DFT results

| Crystal | Symmetry | Theory | Unit cell volume (hexagonal axes) [Å³] | Number of formula units Z |
|---|---|---|---|---|
| WCl3 | R-3c | MACE-MPA-0 (machine-learned potential) | 542.6 | 6 |